Computed values

We ran DFT-HSE06 on Ag$_{2}$HgSiSe$_{2}$S$_{2}$ (C2) and found that its cell volume is 386.9 Å³ and its number of formula units Z is 2. When Ca$_{3}$Y$_{2}$ScPt$_{6}$ (C2) is calculated with DFT-r2SCAN, the cell volume (Z = 2) is 521.1 Å³. When Mn2Fe3Pt4Ni3 (Amm2) is calculated with MACE-MPA-0 (machine-learned potential), the cell volume (24 atoms) is 321.4 Å³ and the volume per atom is 13.39 Å³. We ran r²SCAN+rVV10 on RbLa$_{2}$Ag$_{3}$Te$_{8}$ (Cm) and found that its cell volume (Z = 2) is 924.0 Å³ and its volume per atom is 33.00 Å³.